First-principles data

Calculations on NiCuGa6 (Cmmm, No. 65) with r²SCAN yield an E_hull of 57 meV atom⁻¹, a cohesion energy of 3.32 eV/atom, a total density of states (TDOS) at E_F of 0.29 per eV per atom, a bare Sommerfeld coefficient of 5.52 mJ/(mol K²) and a density of 6.98 g cm⁻³. With r2SCAN+U, we obtain for rubidium vanadyl phosphate (RbVO(PO4)) (P212121, No. 19) a heat capacity at constant volume (50 K) of 36.0 J/(mol K), a heat capacity at constant volume (100 K) of 69.6 J/(mol K), a heat capacity at constant volume (200 K) of 112.0 J/(mol K), a heat capacity at constant volume (298 K) of 137.6 J/(mol K), a heat capacity at constant volume (600 K) of 175.2 J/(mol K) and a heat capacity at constant volume (1000 K) of 189.6 J/(mol K). Calculations on Ca2La3Pd2 (C2/m) with r²SCAN yield an E_hull of 36 meV atom⁻¹, a cohesion energy of 3.92 eV/atom, a total density of states (TDOS) at E_F of 0.73 per eV per atom, a bare Sommerfeld coefficient of 12.04 mJ/(mol K²) and a density of 5.28 g cm⁻³. Calculations on V2W (P-3m1) with PBEsol+DMFT yield an electronic heat capacity coefficient of 12.759 mJ/(mol K²). Calculations on GaCr3VTe8 (R3m) with r2SCAN+rVV10 yield an entropy of lattice vibrations at 50 K of 75 J/(mol K), an entropy of lattice vibrations at 100 K of 202 J/(mol K), an entropy of lattice vibrations at 200 K of 389 J/(mol K), an entropy of lattice vibrations at 298 K of 510 J/(mol K), an entropy of lattice vibrations at 600 K of 731 J/(mol K) and an entropy of lattice vibrations at 1000 K of 896 J/(mol K). Calculations on Fe14CoSi (Cmmm, No. 65) with r²SCAN yield an E_hull of 14 meV atom⁻¹, a cohesion energy of 4.76 eV/atom, a total density of states (TDOS) at E_F of 0.52 per eV per atom, a bare Sommerfeld coefficient of 19.8 mJ/(mol K²) and a density of 7.78 g cm⁻³. Calculations on VW3 (Immm, No. 71) with PBEsol+DMFT yield an electronic heat capacity coefficient of 4.100 mJ/(mol K²). With r²SCAN, we obtain for La3Pd2Sn4 (C2/m, No. 12) an E_hull of 19 meV atom⁻¹, a cohesion energy of 4.57 eV/atom, a total density of states (TDOS) at E_F of 0.52 per eV per atom, a bare Sommerfeld coefficient of 10.98 mJ/(mol K²), a density of 7.43 g cm⁻³ and a formation energy with SOC of -0.900 eV/atom. Calculations on a (10-10)-oriented surface of Ca3NiAl3Si2 (P-62m, No. 189) (17.7 Å slab) with PBEsol+DMFT yield an electronic heat capacity coefficient of 12.717 mJ/(mol K²). With PBEsol+DMFT, we obtain for Ti4SnN2O (Amm2, No. 38) an electronic heat capacity coefficient of 12.496 mJ/(mol K²). With r²SCAN, we obtain for La3Pt5 (C2/m, No. 12) an E_hull of 94 meV atom⁻¹, a cohesion energy of 6.13 eV/atom, a total density of states (TDOS) at E_F of 0.40 per eV per atom, a bare Sommerfeld coefficient of 7.44 mJ/(mol K²), a density of 12.71 g cm⁻³ and a formation energy with SOC of -1.054 eV/atom. With r²SCAN, we obtain for MgPd2Al (Fm-3m, No. 225) a frequency of the lowest Γ-point optical mode (negative values denote imaginary frequencies) of 126.6 cm⁻¹, a directionally averaged linear coefficient of thermal expansion (CTE) at 300 K of 13.31 ×10⁻⁶ K⁻¹, a mean Gruneisen parameter ⟨γ⟩ (300 K) of 2.120, a constant-pressure heat capacity (Cp) at 300 K of 95.56 J/(mol K) and a S(298.15 K) of 128.00 J/(mol K). Calculations on ScRu2GaC (Cmcm) with r²SCAN yield an E_hull of 42 meV atom⁻¹, a cohesion energy of 5.83 eV/atom, a total density of states (TDOS) at E_F of 0.42 per eV per atom, a bare Sommerfeld coefficient of 4.90 mJ/(mol K²) and a density of 7.74 g cm⁻³. Calculations on TaTi2N3 (P31m, No. 157) with PBEsol+DMFT yield an electronic heat capacity coefficient of 12.642 mJ/(mol K²). Calculations on CdGaAsO (P-3, No. 147) with PET-MAD, harmonic, at constant volume, on a structure that the potential relaxed and DFT didn't yield a harmonic vibrational heat capacity at T = 298 K using a machine-learning force field (MLFF) of 87.2 J/(mol K). With r2SCAN+DMFT at 600 K with a fixed double counting, we obtain for YCoIn5 (P4/mmm, No. 123) a magnetic-ion character at the poorer band edge in DMFT, set to 0 if gapless or if a wide band determines the gap of 0.00 % and an electronic heat capacity coefficient by DMFT of 6.23 mJ/(mol K²). With r²SCAN, we obtain for Cu4Al (P21/m, No. 11) an E_hull of 1 meV atom⁻¹, a cohesion energy of 4.00 eV/atom, a total density of states (TDOS) at E_F of 0.28 per eV per atom, a bare Sommerfeld coefficient of 3.30 mJ/(mol K²) and a density of 7.84 g cm⁻³. Calculations on Ba14Au6N3 (P3m1) with r²SCAN yield an E_hull of 31 meV atom⁻¹, a cohesion energy of 3.38 eV/atom, a total density of states (TDOS) at E_F of 0.55 per eV per atom, a bare Sommerfeld coefficient of 30.1 mJ/(mol K²), a density of 6.12 g cm⁻³ and a formation energy with SOC of -0.622 eV/atom. Calculations on Sc7Au3N2 (Cmmm, No. 65) with r²SCAN yield an E_hull of 46 meV atom⁻¹, a cohesion energy of 5.21 eV/atom, a total density of states (TDOS) at E_F of 0.90 per eV per atom, a bare Sommerfeld coefficient of 25.4 mJ/(mol K²), a density of 7.56 g cm⁻³ and a formation energy with SOC of -1.234 eV/atom. Calculations on Mn3Co5Pd2 (P3m1, No. 156) with PBEsol+DMFT yield an electronic heat capacity coefficient of 119.9 mJ/(mol K²). With r2SCAN, harmonic, at constant volume, we obtain for YAl7N8 (Cm) a harmonic heat capacity C_V at 298 K (r2SCAN) of 254 J/(mol K). Calculations on Ti3Nb3Si4 (Amm2, No. 38) with r²SCAN yield an E_hull of 0.0 meV atom⁻¹, a cohesion energy of 6.02 eV/atom, a total density of states (TDOS) at E_F of 0.31 per eV per atom, a bare Sommerfeld coefficient of 7.4 mJ/(mol K²) and a density of 5.75 g cm⁻³. With PBEsol+DMFT, we obtain for Ti4Ru2Fe4Ir2ZnGa3 (Fmm2, No. 42) an electronic heat capacity coefficient of 63.41 mJ/(mol K²). With PBEsol+DMFT, we obtain for Co8C3N (C2/m, No. 12) an electronic heat capacity coefficient of 37.49 mJ/(mol K²).